In experiments on TaSb2 (C2/m), the bulk modulus is 131.2 GPa (monoclinic, third-order Birch-Murnaghan fit, high-pressure synchrotron XRD). Calculations on TaSb2 (C2/m) with DFT-r2SCAN yield a bulk elastic modulus of 109 GPa.
With r2SCAN shifted to the HSE06 gap, we obtain for RbK₂BN₂ (I4/mmm, #139) a theoretical blueshift of the absorption onset from the bandgap of 1.03 eV, a threshold energy for direct absorption of 10 per micrometer of 5.00 eV, an optical absorption coefficient for vertical transitions at a wavelength of 589 nm of 0.00 per μm and a maximum theoretical PV efficiency for a 0.5-micrometer-thick absorber (direct absorption only) of 2.1 %.
With DFT-r2SCAN, we obtain for NiRuP (nickel ruthenium phosphide) (F4̄3m, #216) a per-atom electron population of the occupied Ni(3d) states of 8.8, a centroid of the occupied Ni 3d PDOS (EF = 0) of -2.27 eV, a per-atom electron population of the occupied Ru(4d) states of 7.4, a centroid of the occupied Ru 4d PDOS (EF = 0) of -2.92 eV, a per-atom electron population of the occupied P(3p) states of 3.5 and a centroid of the occupied P 3p PDOS (EF = 0) of -5.78 eV.
With DFT-r2SCAN, we obtain for Y2Ni3CuP4 (P-4m2) an unscreened plasma energy of the conduction electrons of 3.60 eV, a lowest of the three principal unscreened plasma energies of 2.98 eV, a position of the lowest plasmon resonance of 18.47 eV, an absorptance averaged over the solar spectrum in the opaque limit of 46 %, a visible light transmittance of a 10 nm film of 25 % and a hyperbolic window width of 0.00 eV.
With DFT-r2SCAN, we obtain for the Ba-Ir-Au compound Ba₈IrAu₃ (C222, #21) a PDOS(EF) of barium 5d orbitals per eV per atom of Ba of 0.53, a PDOS(EF) of iridium 5d orbitals per eV per atom of Ir of 0.072 and a PDOS(EF) of gold 5d orbitals per eV per atom of Au of 0.014.
With DFT-r2SCAN, we obtain for the Gd-In compound GdIn (P4/mmm, #123) an interband imaginary permittivity ε″ at 3 eV of 13 and an interband imaginary permittivity ε″ at 5 eV of 7.1.
Calculations on the Rh-Pt-Sn compound RhPtSn₂ (Pmc2₁, #26) with DFT-r2SCAN yield a PDOS(EF) of rhodium 4d orbitals per eV per atom of Rh of 0.22, a PDOS(EF) of platinum 5d orbitals per eV per atom of Pt of 0.13, a PDOS(EF) of tin 5s orbitals per eV per atom of Sn of 0.043 and a PDOS(EF) of tin 5p orbitals per eV per atom of Sn of 0.22.
With r2SCAN+rVV10+SOC, we obtain for AuCd₂AlS₄ (gold cadmium aluminum sulfide) (I4̄2m, #121) a heat of formation of -0.8 eV atom⁻¹.
With DFT-r2SCAN, we obtain for Au2CuGe (P4/mmm) a volume-specific absorption cross-section σ_abs/V of a small sphere in H₂O (400–700 nm) of 14 μm²/μm³ and a volume-specific absorption cross-section σ_abs/V of a small sphere in H₂O (700–1350 nm) of 3.6 μm²/μm³.
Calculations on Mg on Ga's site in alpha-Ga2O3 (R-3c) with r2SCAN with HSE06 band edges yield a ZPL (e⁻ capture at q = 0) of 3.60 eV, a structural relaxation energy after a defect of charge 0 captures an electron of 1.18 eV, an average vibrational quantum for electron capture by a centre of charge 0 of 55 meV, a Huang–Rhys factor (lower bound) for electron capture in the 0 charge state of 21.4, a configuration-coordinate crossing-point barrier for electron capture by the 0 charge state of 1.23 eV and an emission peak energy for radiative electron capture in charge state 0 of 2.42 eV.
As measured, Ni2Al3 (P-3m1) has a formation enthalpy of -282.4 kJ/mol (hexagonal, 298 K). With DFT-PBEsol, we obtain for δ-Ni2Al3 (P-3m1) a heat of formation of -0.6 eV atom⁻¹.
With MACE-MPA-0 (machine-learned potential), we obtain for the Mg-Ni-Al compound Mg₅Ni₆Al (Immm, #71) (on the lattice of Mg5Pt6Al) a Voigt–Reuss–Hill shear modulus of 29.30 GPa, a VRH Young's modulus of 72.12 GPa, a polycrystalline Poisson's ratio ν (Hill average) of 0.231, a longitudinal acoustic velocity (polycrystalline average) of 4.338 km s⁻¹, a vt (polycrystal) of 2.567 km s⁻¹ and a Debye temperature from elastic constants of 339.0 K.